First-principles data

r²SCAN run on cubic RuFeHfSc (F-43m) finished: N(E_F) including spin-orbit coupling = 0.67 per eV per atom, cohesive energy per atom with spin-orbit coupling (SOC) = 5.54 eV/atom
r²SCAN run on Sr2Ir4SnGe3 (P-4m2) finished: N(E_F) including spin-orbit coupling = 0.43 per eV per atom
r²SCAN+rVV10 run on rhombohedral silver indium ditelluride (R3m) finished: N(E_F) including spin-orbit coupling = 0.10 per eV per atom
r²SCAN run on tetragonal BiGa3Pt4Ca2 (P-4m2) finished: N(E_F) including spin-orbit coupling = 0.40 per eV per atom
r²SCAN run on cubic IrEu2H6 (Fm-3m) finished: N(E_F) including spin-orbit coupling = 0.18 per eV per atom
r²SCAN run on tetragonal Al4Au3AgBa2 (P-4m2) finished: N(E_F) including spin-orbit coupling = 0.56 per eV per atom
r²SCAN run on cubic PtYSr2O6 (Fm-3m) finished: N(E_F) including spin-orbit coupling = 0.41 per eV per atom
r²SCAN run on orthorhombic Zn2PtCaSi (Imm2) finished: N(E_F) including spin-orbit coupling = 0.42 per eV per atom, cohesive energy per atom with spin-orbit coupling (SOC) = 3.55 eV/atom
r²SCAN run on trigonal In2Ag3SbSe6 (P-3m1) finished: N(E_F) including spin-orbit coupling = 0.14 per eV per atom
r²SCAN run on Zr2Be2Tl (Cmmm) finished: N(E_F) including spin-orbit coupling = 0.47 per eV per atom
r²SCAN run on BaYPt2Zn2 (P-3m1) finished: N(E_F) including spin-orbit coupling = 0.56 per eV per atom
r²SCAN run on Ni6RuPt (P4/mmm) finished: N(E_F) including spin-orbit coupling = 1.06 per eV per atom, cohesive energy per atom with spin-orbit coupling (SOC) = 4.82 eV/atom
r²SCAN run on rhombohedral Au12Pd5La2 (R-3m) finished: N(E_F) including spin-orbit coupling = 0.35 per eV per atom
r²SCAN run on tetragonal Al4Au3PtCa2 (P-4m2) finished: N(E_F) including spin-orbit coupling = 0.45 per eV per atom
r²SCAN+rVV10 run on orthorhombic TaSe5 (Cmcm) finished: N(E_F) including spin-orbit coupling = 0.24 per eV per atom
r²SCAN run on monoclinic Al11IrLa (C2/m) finished: N(E_F) including spin-orbit coupling = 0.37 per eV per atom, cohesive energy per atom with spin-orbit coupling (SOC) = 4.17 eV/atom
r²SCAN run on Hf2Co (Pnma) finished: N(E_F) including spin-orbit coupling = 0.73 per eV per atom, cohesive energy per atom with spin-orbit coupling (SOC) = 5.79 eV/atom
r²SCAN run on orthorhombic SnVTi6 (Amm2) finished: N(E_F) including spin-orbit coupling = 0.90 per eV per atom
r²SCAN run on trigonal HfScCS (P-3m1) finished: N(E_F) including spin-orbit coupling = 0.22 per eV per atom, cohesive energy per atom with spin-orbit coupling (SOC) = 6.66 eV/atom
r²SCAN run on orthorhombic Ga2Ir2Ca3 (Pbcm) finished: N(E_F) including spin-orbit coupling = 0.43 per eV per atom
r²SCAN run on orthorhombic Ga3AuCa (Cmcm) finished: N(E_F) including spin-orbit coupling = 0.31 per eV per atom
r²SCAN+rVV10 run on orthorhombic BiSnLa (Cmcm) finished: N(E_F) including spin-orbit coupling = 0.35 per eV per atom
r²SCAN run on Rh3Ir4Pt2 (C2/m) finished: N(E_F) including spin-orbit coupling = 1.14 per eV per atom, cohesive energy per atom with spin-orbit coupling (SOC) = 5.75 eV/atom
r²SCAN+rVV10 run on monoclinic Mg2Sr3Sb4 (C2/m) finished: N(E_F) including spin-orbit coupling = 0.11 per eV per atom
r²SCAN run on tetragonal Ga4Au3Ca2Sb (P-4m2) finished: N(E_F) including spin-orbit coupling = 0.31 per eV per atom
r²SCAN run on orthorhombic Sc5GeSb2 (Pnma) finished: N(E_F) including spin-orbit coupling = 0.76 per eV per atom
r²SCAN run on orthorhombic Sn4Au4Ba3 (Immm) finished: N(E_F) including spin-orbit coupling = 0.58 per eV per atom
r²SCAN run on tetragonal Sn2Ga2Sr (I4/mmm) finished: N(E_F) including spin-orbit coupling = 0.35 per eV per atom
r²SCAN run on ZrVSn (P4/nmm) finished: N(E_F) including spin-orbit coupling = 0.50 per eV per atom
r²SCAN run on hexagonal TiHfCSe (P63mc) finished: N(E_F) including spin-orbit coupling = 0.23 per eV per atom
r²SCAN run on rhombohedral Au2NiSr6 (R-3) finished: N(E_F) including spin-orbit coupling = 0.58 per eV per atom
r²SCAN run on tetragonal WTi2 (I4/mmm) finished: N(E_F) including spin-orbit coupling = 1.15 per eV per atom, cohesive energy per atom with spin-orbit coupling (SOC) = 5.56 eV/atom